Q: What does r2SCAN give for Y4Pd12Zn [Im-3m, no. 229]?
A: The interband contribution to ε2 at 3 eV is 16 and the interband contribution to ε2 at 5 eV is 7.3.

Task: estimate the r2SCAN result for NpSiH [Cmcm, no. 63].
Answer: interband contribution to ε2 at 0.5 eV 48, interband contribution to ε2 at 0.75 eV 35, interband contribution to ε2 at 1 eV 27, interband contribution to ε2 at 1.25 eV 21, interband contribution to ε2 at 1.5 eV 18 and interband contribution to ε2 at 2 eV 15

Q: What does r2SCAN give for TiTa14Nb [Cmmm, no. 65]?
A: The interband contribution to ε2 at 3 eV is 15 and the interband contribution to ε2 at 5 eV is 16.

Task: estimate the r2SCAN result for Sc8AsP3Te4 [R-3m, no. 166].
Answer: interband contribution to ε2 at 0.5 eV 5.6, interband contribution to ε2 at 0.75 eV 3.5, interband contribution to ε2 at 1 eV 2.3, interband contribution to ε2 at 1.25 eV 4.0, interband contribution to ε2 at 1.5 eV 7.3 and interband contribution to ε2 at 2 eV 9.3

Task: estimate the r2SCAN result for Zr6SnN [R-3, no. 148].
Answer: interband contribution to ε2 at 3 eV 15 and interband contribution to ε2 at 5 eV 7.4

Task: estimate the r2SCAN result for La2Ru3RhGe4 [P-4m2].
Answer: interband contribution to ε2 at 3 eV 11 and interband contribution to ε2 at 5 eV 10

Q: What does r2SCAN+rVV10 give for Ag3AuTe2 [Ibam, no. 72]?
A: The interband contribution to ε2 at 0.5 eV is 1.5, the interband contribution to ε2 at 0.75 eV is 3.5, the interband contribution to ε2 at 1 eV is 6.7, the interband contribution to ε2 at 1.25 eV is 10, the interband contribution to ε2 at 1.5 eV is 15 and the interband contribution to ε2 at 2 eV is 15.

Q: What does r2SCAN give for Ni12SnSb3 [P4/mmm, no. 123]?
A: The interband contribution to ε2 at 0.5 eV is 21, the interband contribution to ε2 at 0.75 eV is 24, the interband contribution to ε2 at 1 eV is 50, the interband contribution to ε2 at 1.25 eV is 55, the interband contribution to ε2 at 1.5 eV is 43 and the interband contribution to ε2 at 2 eV is 18.

Q: What does r2SCAN give for Ta6CN [P-31c, no. 163]?
A: The interband contribution to ε2 at 3 eV is 18 and the interband contribution to ε2 at 5 eV is 9.8.

Task: estimate the r2SCAN result for Sc3AlO [Cmcm, no. 63].
Answer: interband contribution to ε2 at 0.5 eV 33, interband contribution to ε2 at 0.75 eV 23, interband contribution to ε2 at 1 eV 19, interband contribution to ε2 at 1.25 eV 17, interband contribution to ε2 at 1.5 eV 15 and interband contribution to ε2 at 2 eV 13

Q: What does r2SCAN give for Mg3Au3Ga2 [C2/m, no. 12]?
A: The interband contribution to ε2 at 0.5 eV is 123, the interband contribution to ε2 at 0.75 eV is 90, the interband contribution to ε2 at 1 eV is 57, the interband contribution to ε2 at 1.25 eV is 39, the interband contribution to ε2 at 1.5 eV is 27 and the interband contribution to ε2 at 2 eV is 17.

Q: What does r2SCAN give for ordered AgGa1.5Al1.5 [C2/m, no. 12]?
A: The interband contribution to ε2 at 0.5 eV is 154, the interband contribution to ε2 at 0.75 eV is 104, the interband contribution to ε2 at 1 eV is 69, the interband contribution to ε2 at 1.25 eV is 47, the interband contribution to ε2 at 1.5 eV is 37 and the interband contribution to ε2 at 2 eV is 25.

Q: What does r2SCAN give for Ta2Ni3Ge [P63/mmc, no. 194]?
A: The interband contribution to ε2 at 0.5 eV is 59, the interband contribution to ε2 at 0.75 eV is 44, the interband contribution to ε2 at 1 eV is 45, the interband contribution to ε2 at 1.25 eV is 43, the interband contribution to ε2 at 1.5 eV is 36 and the interband contribution to ε2 at 2 eV is 22.

Q: What does r2SCAN give for CaPt4Si2 [P42/mnm]?
A: The interband contribution to ε2 at 3 eV is 11 and the interband contribution to ε2 at 5 eV is 6.3.

Task: estimate the r2SCAN result for La3YS4 [Cmmm, no. 65].
Answer: interband contribution to ε2 at 3 eV 1.9 and interband contribution to ε2 at 5 eV 4.0

Q: What does r2SCAN give for Ti2RuIn [P4/mmm, no. 123]?
A: The interband contribution to ε2 at 3 eV is 18 and the interband contribution to ε2 at 5 eV is 16.